Compound & Symmetry & Case & Functional & Remark & Result \\
\hline
RbIrSbO$_6$ & P312 & - & r2SCAN & - & computed minimum vertical gap between the valence and conduction bands 0.59 eV; computed band-gap energy (incl. SOC) 0.50 eV \\
ZrRhPtGa & I$\bar{4}$m2 & - & r2SCAN & - & C$_{abs}$/V of a small sphere in water (400–700 nm) 9.7 μm²/μm³; C$_{abs}$/V of a small sphere in water (700–1350 nm) 3.6 μm²/μm³ \\
Zn$_2$MnWN$_4$ & I$\bar{4}$2m & - & r2SCAN & - & ∂E$_g$/∂p -9.6 meV/GPa; computed change in band gap per unit volumetric strain 1.48 eV; computed derivative of the smallest direct gap with respect to ln V 2.15 eV; normalized volume derivative of the magnetic moment, (V/M)(dM/dV) 0.20; B 154 GPa \\
PrHo$_3$S$_6$ & P2$_1$/m & - & HSE06 & 4f levels left out & computed minimum vertical gap between the valence and conduction bands 1.79 eV \\
CuAu2GeSe4 & I-4 & - & r2SCAN & - & copper 3d density of states at the Fermi energy per eV per copper atom 0.63; gold 5d density of states at the Fermi energy per eV per gold atom 0.54; germanium 4s density of states at the Fermi energy per eV per germanium atom 0.014; germanium 4p density of states at the Fermi energy per eV per germanium atom 0.062; selenium 4p density of states at the Fermi energy per eV per selenium atom 0.75 \\
LiMg3Zn & Cmcm & (001) surface & r2SCAN & - & surface energy 0.79 J m⁻² \\
amorphous Ge37As30S33 & - & - & r2SCAN & a learned potential made the glass & static dielectric constant ε$_0$ 16.359 \\
B-terminated aluminium diboride-structured HfB$_2$(0001) covered by Zr(0001) & - & - & r2SCAN+rVV10 & - & work of separation W$_{sep}$ 8.21 J m⁻²; work of adhesion (limited to the metal's work of cohesion) 3.90 J m⁻²; contact angle (CA) 0 °; interface spacing 1.73 angstrom \\
Hf$_3$Pt$_{12}$Sn & P4/mmm & - & r2SCAN & - & C$_{abs}$/V of a small sphere in water (400–700 nm) 7.5 μm²/μm³; C$_{abs}$/V of a small sphere in water (700–1350 nm) 1.9 μm²/μm³ \\
Ba$_3$Lu$_4$O$_9$ & R3 & - & r2SCAN & - & ΔH$_f$ -3.47 eV/atom \\
WNi$_2$Ir & I$\bar{4}$m2 & - & r2SCAN & - & mean atoms-in-molecules (AIM) basin volume for W 13.0 Å3; mean atoms-in-molecules (AIM) basin volume for Ni 10.5 Å3; mean atoms-in-molecules (AIM) basin volume for Ir 16.7 Å3 \\
Tl2NpTe2O8 & P-1 & - & r2SCAN+U & - & number of electrons in occupied 5f states per Np atom 3.6; Np 5f-band center vs. VBM (occupied states) -1.85 eV; number of electrons in occupied 5s states per Te atom 1.3; Te 5s-band center vs. VBM (occupied states) -8.25 eV; number of electrons in occupied 5p states per Te atom 1.9; Te 5p-band center vs. VBM (occupied states) -4.05 eV \\
Li$_3$Mg$_5$GeSb$_3$ & R3m & - & HSE06 & - & computed band gap 1.17 eV \\
GaOF & Pnma & - & r2SCAN & - & density ρ 5.11 g cm⁻³; ΔE vs. competing phases 22 meV atom⁻¹; cohesive energy (E$_{coh}$) 4.61 eV/atom \\
Ca$_2$LaTaN$_4$ & Pmn2$_1$ & - & HSE06 & - & computed band gap 3.20 eV \\
Pb$_2$O$_3$ & P2$_1$/c & - & r2SCAN & - & electron effective mass in a direction tilted 30 degrees from the a axis 0.66 m₀; electron effective mass along [010] 2.0 m₀; electron mass 30° off the ab-plane normal 6.1 m₀ \\